According to HSE06, B migration by the interstitial mechanism in InP (zinc-blende, charge +3) (remark: The lowest form's or the saddle's largest moves, in the smaller cell and then in HSE06, add up to over 0.8 Å, so HSE06's value is less sure) has a migration energy for three-dimensional diffusion of 1.35 eV.
At the r2SCAN on a learned potential's paths level, interstitial copper (Cu_i) diffusion in Cu4CdZnSn2S8 in P-42m, #111 (ion charge: 1, path: the easiest) shows a migration energy ΔEm of 0.16 eV.
According to r2SCAN, interstitial hafnium (Hf_i) diffusion in Al2O3 in C2/m, #12 (θ-phase, charge state +4) (remark: The lowest form distorts the whole of the smaller supercell, so paths through it had only the larger one's lighter search; In r2SCAN a form with the displaced host atom further from the guest, or the host further rearranged, lies up to 0.3 eV below the lowest compact form) has a migration energy (Em) parallel to [0 1 0] of 1.99 eV, an upper limit on E_mig for (1 0 0) in-plane diffusion of 2.92 eV and an upper limit on E_mig for 3D diffusion of 3.18 eV.
At the HSE06 level, diffusion of the Sn_Sc-v_Sc complex in Sc2O3 (bixbyite, charge state -2) (remark: r2SCAN's value in the smaller cell, where this and the later corrections are taken, differs from the larger cell's by 0.20 eV; this method missed its lab check) shows a migration energy for three-dimensional diffusion of 2.85 eV.
According to CCSD(T) embedded in RPA+, interstitial bromine (Br_i) diffusion in TiO2 (rutile, charge state +1) (remark: this method missed its lab check) has a migration energy for three-dimensional diffusion of 0.93 eV.
At the r2SCAN level, interstitial copper (Cu_i) diffusion in HfO2 in Pca2_1, #29 (polar orthorhombic, charge state +1) shows a migration energy (Em) parallel to [0 0 1] of 1.09 eV, an upper limit on E_mig for (0 1 0) in-plane diffusion of 1.60 eV and an upper limit on E_mig for 3D diffusion of 2.64 eV.
At the r2SCAN level, interstitial cobalt (Co_i) diffusion in Ga2O3 in C2/m, #12 (β-phase, charge state +3) (remark: r2SCAN's barrier changed by -0.31 eV from the smaller supercell to the larger, so it may not be converged in the cell's size; At the highest saddle the closed shell isn't the lowest electronic state; If the spin changes on the way, to 4 unpaired electrons, the barrier in r2SCAN in the smaller cell could be as low as 1.05 eV; In r2SCAN, in the smaller cell, this record's own spin lies at only 0.96 eV at the highest saddle of the path with 4 unpaired electrons; If the spin changes on the way, to 2 unpaired electrons, the barrier in r2SCAN could be as low as 0.83 eV; If the spin changes on the way, to 2 unpaired electrons, the barrier in HSE06 could be as low as 0.78 eV; In r2SCAN, in the smaller cell, this record's own spin lies at only 0.80 eV at the highest saddle of the path with 2 unpaired electrons) shows a migration energy (Em) parallel to [0 1 0] of 1.86 eV, an upper limit on E_mig for (1 0 0) in-plane diffusion of 2.58 eV and an upper limit on E_mig for 3D diffusion of 2.98 eV.
At the r2SCAN level, interstitial gold (Au_i) diffusion in In2O3 in Ia-3, #206 (bixbyite, charge state +1) shows a migration barrier in all three dimensions of 0.99 eV.
At the r2SCAN level, V migration by the interstitial mechanism in ZrSiO4 in I41/amd (zircon-type, charge +2, unpaired electrons: 3) shows a migration energy (Em) parallel to [0 0 1] of 1.05 eV and an upper limit on E_mig for 3D diffusion of 3.02 eV.
At the r2SCAN level, diffusion of the Cl_O-v_O complex in LaAlO3 in R-3c, #167 (rhombohedral, charge state +3) (remark: The guest and the vacancy have formal charges of one sign, so they may repel, and be kept together only by the definition) shows a migration barrier in all three dimensions of 0.95 eV and a highest solute-jump saddle-point energy Esp of 0.95 eV.
According to HSE06, interstitial manganese (Mn_i) diffusion in ordered Si0.5Ge0.5 in F-43m, #216 (ordered zinc-blende, charge state +1, unpaired electrons: 4) has a migration barrier in all three dimensions of 0.55 eV.
At the r2SCAN level, diffusion of the Au_Ta-v_Ta complex in Ta in Im-3m, #229 (bcc) shows a migration barrier in all three dimensions of 1.43 eV, a highest solute-jump saddle-point energy Esp of 1.43 eV, an activation energy of diffusion of 4.18 eV, an E_form(vacancy) of 3.05 eV and a binding energy of the solute-vacancy pair (positive when bound) of 0.29 eV.
According to r2SCAN, interstitial phosphorus (P_i) diffusion in BAs in F-43m, #216 (zinc-blende, charge state +1) has a migration barrier in all three dimensions of 1.42 eV.
At the HSE06 level, interstitial lanthanum (La_i) diffusion in GaSb (charge state +3) shows a migration energy for three-dimensional diffusion of 1.93 eV.
At the r2SCAN level, diffusion of the Be_Ga-v_Ga complex in GaAs (charge state -4) (remark: The guest and the vacancy have formal charges of one sign, so they may repel, and be kept together only by the definition; this method missed its lab check) shows a migration energy for three-dimensional diffusion of 2.07 eV.
According to RPA+ on HSE06's orbitals, interstitial zinc (Zn_i) diffusion in ZrO2 (monoclinic, charge state +2) (remark: this method missed its lab check) has an Em in the (1 0 0) plane of 2.30 eV.
At the HSE06 level, N migration by the interstitial mechanism in GeO2 (rutile, charge +1) (remark: this method missed its lab check) shows a migration energy for three-dimensional diffusion of 0.95 eV.
At the r2SCAN level, interstitial palladium (Pd_i) diffusion in AlN (charge state 0) (remark: this method missed its lab check) shows an Em in the (0 0 1) plane of 1.08 eV.
According to CCSD(T) embedded in RPA+, interstitial magnesium (Mg_i) diffusion in AlAs (charge state +2) has a migration energy for three-dimensional diffusion of 1.08 eV.
According to r2SCAN on a learned potential's paths, interstitial germanium (Ge_i) diffusion in LaGe in Pnma, #62 (path: the easiest) has a migration energy ΔEm of 0.53 eV.
At the HSE06 level, yttrium vacancy diffusion in YOF (rhombohedral, charge state -3) (remark: not checked against measurements) shows a 2NN hop barrier (d = 3.80 Å) of 3.23 eV.
According to RPA+ on HSE06's orbitals, interstitial chlorine (Cl_i) diffusion in MgO (charge state +1) (remark: this method missed its lab check) has a migration energy for three-dimensional diffusion of 2.36 eV.
At the HSE06 on a learned potential's paths level, interstitial magnesium (Mg_i) diffusion in cubic Mg3N2 (ion charge: 2, path: the easiest) shows a migration energy ΔEm of 1.49 eV.
At the HSE06 on a learned potential's paths level, zinc vacancy diffusion in Zn2GeSiN4 in I-4, #82 (ion charge: 2, path: the easiest) shows a migration energy ΔEm of 1.25 eV.
At the r2SCAN level, diffusion of the Cu_Zn-v_Zn complex in ZnTe (charge state -3) (remark: The guest and the vacancy have formal charges of one sign, so they may repel, and be kept together only by the definition) shows a migration barrier in all three dimensions of 1.22 eV and a highest solute-jump saddle-point energy Esp of 1.07 eV.
According to r2SCAN, V migration by the interstitial mechanism in SiC (3C, charge 0, unpaired electrons: 5) (remark: In r2SCAN, at the highest saddle, a mostly filled level lies 0.13 eV above the host's conduction edge, so with that method's gap the defect may not hold this charge there; If the spin changes on the way, to 3 unpaired electrons, the barrier in r2SCAN could be as low as 2.88 eV; If the spin changes on the way, to 3 unpaired electrons, the barrier in HSE06 could be as low as 2.90 eV; If the spin changes on the way, to 1 unpaired electrons, the barrier in r2SCAN in the smaller cell could be as low as 3.09 eV; this method missed its lab check) has a migration energy for three-dimensional diffusion of 3.48 eV.
At the r2SCAN on a learned potential's paths level, interstitial magnesium (Mg_i) diffusion in ordered Mg0.125Zn0.875O in P3m1, #156 (ion charge: 2, path: the easiest) shows a migration energy ΔEm of 1.04 eV.
According to r2SCAN, diffusion of the Ca_Zn-v_Zn complex in ZnSe (charge state -2) (remark: The r2SCAN search in 128 sites also met a path whose top is at only about 1.3 eV) has a migration barrier in all three dimensions of 1.60 eV and a highest solute-jump saddle-point energy Esp of 0.25 eV.
At the HSE06 level, interstitial carbon (C_i) diffusion in SiO2 (α-quartz, charge state 0) (remark: The r2SCAN search in 72 sites also met a path whose top is at only about 2.5 eV; The lowest form's or the saddle's largest moves, in the smaller cell and then in HSE06, add up to over 0.8 Å, so HSE06's value is less sure; In earlier runs, with structures that HSE06 relaxed itself, its barrier was 3.09 eV, so r2SCAN's may not suit this or the later methods; this method missed its lab check) shows a migration energy for three-dimensional diffusion of 3.45 eV.
At the HSE06 level, diffusion of the Al_Ga-v_Ga complex in GaN (charge state -3) (remark: this method missed its lab check) shows an Em in the (0 0 1) plane of 2.28 eV.
At the RPA+ on r2SCAN's orbitals level, interstitial chlorine (Cl_i) diffusion in Si2N2O (orthorhombic, charge state +1) (remark: this method missed its lab check) shows an energy barrier to migration along [0 0 1] of 0.85 eV.
At the r2SCAN on a learned potential's paths level, Ag migration by the interstitial mechanism in chalcopyrite AgInS2 in I-42d (charge: 1, path: the easiest) shows a migration energy ΔEm of 0.16 eV.